Simulation summary

| Formula | Space group | Functional | ρ_calc [g/cm³] | Formation energy with respect to competing phases [meV atom⁻¹] | E_coh [eV/atom] | Density of states at the Fermi level [per eV per atom] |
|---|---|---|---|---|---|---|
| Th3RuTe2 | Cmcm | r²SCAN+rVV10 | 10.63 | 207 | 5.96 | 0.76 |